Q: What does r2SCAN give for yttrium ruthenium silicide (Y3Ru4Si12) (#64)?
A: The cell volume is 1214 Å³, the number of formula units Z is 4 and the volume per atom is 15.97 Å³.

Q: What does TM give for A15 V3Pt (Pm-3n)?
A: The cell volume (8 atoms) is 109.1 Å³.

Q: What does AM05 give for intermetallic SrPdTl (#189)?
A: The cell volume (9 atoms) is 223.7 Å³ and the volume per atom is 24.86 Å³.

Q: What does r2SCAN give for Pb2SnSSe2 (#42)?
A: The cell volume (Z = 4) is 668.8 Å³.